[r²SCAN+U+rVV10] KAg2MoCl8 [P-1]: principal component of the electric field gradient at the molybdenum site = -10.2 ×10²¹ V/m², EFG asymmetry parameter η at the Mo site = 0.42, Mo NQCC (absolute value) = 5.42 MHz, highest NQR transition frequency for Mo = 1.58 MHz
[r2SCAN meta-GGA] Sr3Ag2Zn4 [No. 12]: principal component of the electric field gradient at the silver site = 9.42 ×10²¹ V/m², EFG asymmetry parameter η at the Ag site = 0.09